First-principles data

- β-Si3N4, germanium dopant on a silicon site next to a magnesium dopant on a silicon site: DFT-HSE06 net spin moment (charge 0) 0 μB, net spin moment (charge -1) 1 μB
- VMnRu2 (Fm-3m): DFT-r2SCAN magnetisation 0.88 T, spin polarisation at Fermi level 84 %
- HfC on AlGaAs2(001): r2SCAN with HSE06 band edges (remark: this method failed a lab check: a barrier's change between two contacts on one III–V crystal; this method failed a lab check: a barrier's change between two nitrides or other such compounds on Si or Ge) electron barrier 0.55 eV, hole barrier 1.19 eV
- Sr2MgAg3Ge4 (P-4m2, tetragonal): DFT-r2SCAN interband ε2 (0.5 eV) 93, interband ε2 (0.75 eV) 38, interband ε2 (1 eV) 30, interband ε2 (1.25 eV) 16, interband ε2 (1.5 eV) 11, interband ε2 (2 eV) 4.7
- Ga2SiS (I-42d), Mg on Ga's site: r2SCAN with HSE06 band edges emission width at 300 K (electron capture at charge 0) 0.28 eV
- PuZn2 (Fd-3m, cubic): DFT-r2SCAN states at the Fermi level per eV per atom of its element (Pu 6d) 0.59, states at the Fermi level per eV per atom of its element (Pu 5f) 1.17, states at the Fermi level per eV per atom of its element (Zn 3d) 0.011
- AgC2O2 (P2_1/c, monoclinic), electrons: r2SCAN + SOC Seebeck coefficient at 300 K (doping 1e+18 per cm³) -426 μV/K, Seebeck coefficient at 300 K (doping 1e+19 per cm³) -234 μV/K, Seebeck coefficient at 300 K (doping 1e+20 per cm³) -80 μV/K
- BaSr2SnCl8 (Pmmm, orthorhombic): r2SCAN+rVV10 electron density of states mass 2.4 m_e, effective density of conduction states at 300 K 9.1e+19 per cm³, distance to the next conduction band 0.20 eV, hole mass 2.2 m_e, hole density of states mass 3.5 m_e, effective density of valence states at 300 K 1.6e+20 per cm³
- Sr2CoMoO6 (C2/m, monoclinic): r2SCAN+U electron mass (along b) 1.8 m_e, electron mass (at 10° from [10−1]) 2.7 m_e, electron mass (at 25° from [101]) 3.5 m_e
- NiRhAl2 (Fm-3m, cubic): r2SCAN+rVV10 shear modulus 42 GPa, Young's modulus 117 GPa
- ScPd2Ag (P4/mmm, tetragonal): TM density of states within about 0.2 eV of the Fermi level 0.304 states/eV per atom, mean Fermi velocity 2.748 10⁵ m/s
- MgZn3Te4 (P3m1), (11-20) surface, 6.5 Å film: GAM surface electron affinity 3.24 eV
- BaIr2B2 (I4/mmm): Ziman's formula (on r2SCAN's electron-phonon coupling, with PBEsol's spin-orbit correction) rise of the phonon-limited resistivity with temperature at 300 K in r2SCAN, with any correction for spin-orbit coupling 0.425 % per K
- SrAg2Te2 (P-3m1, trigonal), electrons: HSE06 + SOC Seebeck coefficient at 300 K (doping 1e+18 per cm³) -246 μV/K, Seebeck coefficient at 300 K (doping 1e+19 per cm³) -89 μV/K, Seebeck coefficient at 300 K (doping 1e+20 per cm³) -25 μV/K
- Sc3Co7Ni5 (Fm-3m, cubic): DFT-r2SCAN largest atomic moment 1.78 μB, magnetisation 0.72 T, size of the spin polarisation at Fermi level 58 %, lead of parallel spins over the best other order 76 meV per magnetic atom
- Te-Ge-Se glass (24 at.% Ge and 19 at.% Se, balance Te): DFT-r2SCAN (remark: a learned potential made the glass) static dielectric constant 20.387
- MoRuNi2 (C2/m, monoclinic): DFT-HSE06 volume 12.3 Å³/atom
- Tl6Si2O7 (P-3, trigonal): DFT-HSE06 calculated least direct gap 2.18 eV
- argyrodite Cu8SiSe6 (Pmn2_1, orthorhombic), magnesium dopant on a copper site, site 2a at 0 0.09 0: r2SCAN with HSE06 band edges (remark: By its imaginary polar vibration the perfect crystal would distort at 0 K, and these numbers are for the undistorted form) transition level above valence band (+1/0) 1.28 eV, transition level below conduction band (+1/0) 0.01 eV
- AgTa3S6 (P6_3/mcm, hexagonal): DFT-r2SCAN absorption of a small sphere in water (400 to 700 nm) 4.5 μm²/μm³, absorption of a small sphere in water (700 to 1350 nm) 6.8 μm²/μm³
- hexagonal Hf(10-11)/orthorhombic As2SO6(001): r2SCAN+rVV10 with HSE06 band edges (remark: this method failed a lab check: a barrier's change between two metals on one substrate) electron barrier 3.11 eV, hole barrier 2.61 eV
- NbS4 (C2/c, monoclinic), bromine dopant on a sulfur site, site 8f at 0.01 0.15 0.02: r2SCAN+rVV10 with HSE06 band edges (remark: further charges may be stable) transition level above valence band (0/-1) 0.21 eV, transition level below conduction band (0/-1) 1.39 eV
- SrAu2S2 (I4_1/amd, tetragonal): r2SCAN+rVV10 shear modulus 15.0 GPa, Young's modulus 40.6 GPa, Poisson ratio 0.35, density 7.64 g/cm³, hydrostatic bulk modulus 43.5 GPa, universal anisotropy index 2.2
- CaCuIn3 (Pnma, orthorhombic): DFT-r2SCAN states at the Fermi level per eV per atom of its element (Ca 3d) 0.33, states at the Fermi level per eV per atom of its element (Cu 3d) 0.073, states at the Fermi level per eV per atom of its element (In 5s) 0.063, states at the Fermi level per eV per atom of its element (In 5p) 0.28